Simulation summary

According to PET-MAD-S 1.6 (machine-learned potential), CuInMg (P4/nmm, no. 129) has a lowest Γ-point phonon frequency excluding acoustic modes (imaginary reported as negative) of 30.95 cm⁻¹.
At the PBEsol level, Al2GaIn3N6 (P3m1, no. 156) shows a lowest Γ-point phonon frequency excluding acoustic modes (imaginary reported as negative) of 53.40 cm⁻¹.